Simulation summary

Q: What does r2SCAN give for NiTi5N3 in P4/mmm?
A: The crystal density is 5.53 g/cm³, the energy of cohesion is 6.11 eV per atom and the N(EF) is 0.68 per eV per atom.